Computed values

Ba-Ca-Ir-Ga compound BaCaIrGa [R3m]
functional: r2SCAN+rVV10
main component Vzz of the EFG tensor at Ba: -9.17 ×10²¹ V/m²
asymmetry parameter of the electric field gradient at Ba: 0.00
magnitude of the Ba quadrupole coupling constant: 52.3 MHz
highest Ba NQR frequency: 26.2 MHz
main component Vzz of the EFG tensor at Ca: 0.23 ×10²¹ V/m²
asymmetry parameter of the electric field gradient at Ca: 0.00

Sr-Cu-In compound SrCu5In2 [Immm]
functional: r2SCAN
main component Vzz of the EFG tensor at Sr: 4.72 ×10²¹ V/m²
asymmetry parameter of the electric field gradient at Sr: 0.64
magnitude of the Sr quadrupole coupling constant: 34.8 MHz
highest Sr NQR frequency: 5.60 MHz
main component Vzz of the EFG tensor at In: -13.8 ×10²¹ V/m²
asymmetry parameter of the electric field gradient at In: 0.07